Computed values

With GGA-PBEsol, we obtain for Mg2CdHgSe4 (Pm) a conduction-band effective mass of 0.12 mₑ.